DFT results

| compound | method | remark | result |
|---|---|---|---|
| monoclinic MoO<sub>2</sub>(100)/ferroelectric orthorhombic HfO<sub>2</sub>(210) stack, coincidence cell 2 | r²SCAN+rVV10 with HSE06 band edges | this method failed a lab check: a barrier's change between two metals on one substrate | n-type SBH 2.71 eV; p-type SBH 3.33 eV |
| TiN/O-terminated diamond(110) interface | r2SCAN | - | interface energy E<sub>int</sub> -2.94 J m-2 |